r2SCAN meta-GGA run on Ru5Ti2SiB2 (P4/mbm, No. 127) finished: free-carrier plasma frequency = 3.39 eV, root-mean-square Fermi velocity = 3.49 ×10⁵ m/s, ρ0λ product = 16.6 ×10⁻¹⁶ Ω m², plasma frequency along the direction where it is lowest = 2.11 eV, highest plasma frequency ωp in any direction = 5.05 eV, resistivity scaling figure of merit ρλ for the best axis = 8.42 ×10⁻¹⁶ Ω m²
r2SCAN meta-GGA run on TlScS2O8 (C2/m, No. 12) finished: me* along b = 1.3 m0, electron effective mass me* along the a direction = 19 m0
vdW-DF3-opt1 run on TiV2SiC4 (P3m1, No. 156), in the unit cell of Ta2TiSiC4 finished: computed bandgap = 0.00 eV
HSE06 + SOC run on SiAsSe3 (R-3, No. 148) finished: ni(900 K) = 3.4e+15 per cm³
r2SCAN+rVV10 run on TlAgPbCl4 (P21/m) finished: mean net atomic charge of Tl from Bader analysis = 0.76 e, mean net atomic charge of Ag from Bader analysis = 0.53 e, mean net atomic charge of Pb from Bader analysis = 1.34 e, mean net atomic charge of Cl from Bader analysis = -0.66 e
r2SCAN+U run on La2CoIrO6 (P21/c) finished: shear modulus of elasticity = 43 GPa, E = 120 GPa
r2SCAN meta-GGA run on Sc2Ba6Te3O18 (321) surface (Immm, No. 71) finished: surface energy = 1.14 J/m^2
r2SCAN meta-GGA run on GaCoTi (P-62m, No. 189) finished: compression modulus = 156 GPa
r2SCAN meta-GGA run on ReDy2B6 (Pbam, No. 55) finished: ρλ product along the least favorable axis = 115 ×10⁻¹⁶ Ω m²
HSE06 + SOC run on C3H4LiN7O (P-1, No. 2), mobile holes (h⁺) finished: Seebeck coefficient at 600 K and a carrier concentration of 1e+18 cm⁻³ = 765 μV/K, Seebeck coefficient at 600 K and a carrier concentration of 1e+19 cm⁻³ = 566 μV/K, Seebeck coefficient at 600 K and a carrier concentration of 1e+20 cm⁻³ = 367 μV/K, Seebeck coefficient at 600 K and a carrier concentration of 1e+21 cm⁻³ = 161 μV/K
r2SCAN meta-GGA run on Ga9Pd2Y3 (Immm, No. 71) finished: imaginary part of the dielectric constant due to interband transitions at 3 eV = 17, imaginary part of the dielectric constant due to interband transitions at 5 eV = 8.5
r2SCAN meta-GGA run on Rh2FeV (I4/mmm, No. 139) finished: V/N = 13.3 Å3/atom
r2SCAN meta-GGA run on SnIn2Pd9 (P4/mmm, No. 123) finished: D(EF) with spin-orbit interaction = 0.66 per eV per atom
r2SCAN + SOC run on BiMgO5As (P-1, No. 2), negative charge carriers (e⁻) finished: highest power factor normalised by the relaxation time at room temperature = 13 ×10¹⁰ W/(m K² s), highest power factor normalised by the relaxation time at 600 K = 23 ×10¹⁰ W/(m K² s), highest power factor normalised by the relaxation time at 900 K = 26 ×10¹⁰ W/(m K² s)
r2SCAN meta-GGA run on Ca2Pd3Ag (P63/mmc) finished: lightness in the CIE L*a*b* color space = 77, color coordinate a* = 0.00, CIELAB yellow-blue coordinate b* = -2, chroma (C*ab) = 2
r2SCAN+rVV10 run on In2HgNa2Br6 (C2/m, No. 12) finished: principal component of the electric field gradient at the sodium site = -0.68 ×10²¹ V/m², EFG asymmetry parameter η at the Na site = 0.35, Na quadrupolar coupling magnitude = 1.70 MHz, highest-frequency Na NQR line = 0.867 MHz, principal component of the electric field gradient at the indium site = -15.1 ×10²¹ V/m², EFG asymmetry parameter η at the In site = 0.13
r2SCAN+U run on Y2FeSbO7 (Imma) finished: V/N = 12.2 Å3/atom
r2SCAN+U run on CrInMnO4 (Imma, No. 74), T = 300 K finished: median phonon MFP for thermal transport = 180 nm, v_median of heat-carrying phonons = 3.2 km s⁻¹, median heat-carrier lifetime = 52 ps
PET-OMat-S (machine-learned potential) run on CaRb2Se2O8 (R-3m, No. 166) finished: V/N = 16.6 Å3/atom
r2SCAN meta-GGA run on Nb3Se4 (P63/m, No. 176) finished: Nb 4d PDOS per atom integrated over occupied states = 4.2, barycentre of the filled part of the Nb 4d band referenced to the Fermi energy = -2.63 eV, Se 4p PDOS per atom integrated over occupied states = 4.4, barycentre of the filled part of the Se 4p band referenced to the Fermi energy = -3.90 eV
r2SCAN+rVV10 run on C20H14ClNO3 (P-1, No. 2) finished: E above hull = 223 meV atom⁻¹, E_coh = 5.33 eV per atom, mass density = 1.52 g/cm^3
r2SCAN meta-GGA run on monoclinic YLiO2 finished: mean net atomic charge of Li from Bader analysis = 0.89 e, mean net atomic charge of Y from Bader analysis = 2.19 e, mean net atomic charge of O from Bader analysis = -1.54 e
HSE06 with r2SCAN's spin-orbit shift run on ZrSe2/PtTe2 bilayer (remark: unreliable, as it has next to no gap) finished: computed band gap of PtTe2 = 0.646 eV, computed band gap of ZrSe2 = 1.075 eV
PET-OMat-S (machine-learned potential) run on Al4CdAs4Se (R3m, No. 160) finished: lowest ω_opt(Γ) (< 0 if imaginary) = 36.76 cm-1
r2SCAN + SOC run on Co2Fe (C2/m, No. 12) finished: magnetic anisotropy constant K = 0.28 MJ/m³, magnetocrystalline anisotropy (MCA) = 0.020 meV per magnetic atom, μ₀H_K = 0.31 T, hardness parameter κ = 0.26, upper limit of the energy product = 485 kJ/m³, total spin magnetisation (μ₀M_spin) = 2.29 T
r2SCAN+rVV10 run on C6H14N2 (P21/c, No. 14) finished: mean C Bader volume = 7.9 Å³, mean H Bader volume = 6.7 Å³, mean N Bader volume = 11.3 Å³
r2SCAN meta-GGA run on Ta5ZrC5 (C2/m, No. 12) finished: elastic stiffness constant C44 = 151 GPa, elastic stiffness constant C55 = 194 GPa, elastic stiffness constant C66 = 149 GPa, elastic stiffness constant C15 = -29.6 GPa, elastic stiffness constant C25 = -0.8 GPa, elastic stiffness constant C35 = 33.6 GPa
r2SCAN meta-GGA run on VTaTiO6 (P42nm, No. 102) finished: V/N = 10.8 Å3/atom
r2SCAN meta-GGA run on Rb3PO4 (Pnma, No. 62) finished: frequency of the strongest IR mode = 998 cm-1, IR intensity of the most intense mode = 798 km/mol, ΣI_IR = 3292 km/mol, maximum polar LO phonon wavenumber = 1053 cm-1
r2SCAN meta-GGA run on Al3PdLa (I4mm, No. 107), neutral Al monovacancy (VAl), lattice site 2a (0 0 0.59), μ_Al at the Al-rich limit finished: energy of formation with atoms fixed at their unrelaxed positions = 2.18 eV, change in net magnetisation = 0.0 Bohr magnetons
r2SCAN+rVV10 run on C13H9AlBCl6N (P-1, No. 2) finished: mean net atomic charge of N from Bader analysis = -1.62 e, mean net atomic charge of H from Bader analysis = 0.09 e, mean net atomic charge of Al from Bader analysis = 2.46 e, mean net atomic charge of B from Bader analysis = 2.19 e, mean net atomic charge of C from Bader analysis = 0.06 e, mean net atomic charge of Cl from Bader analysis = -0.78 e
r2SCAN+rVV10 run on AuLaTe2 (Pm, No. 6) finished: principal component of the electric field gradient at the lanthanum site = -2.10 ×10²¹ V/m², EFG asymmetry parameter η at the La site = 0.08, La quadrupolar coupling magnitude = 10.5 MHz, highest-frequency La NQR line = 2.24 MHz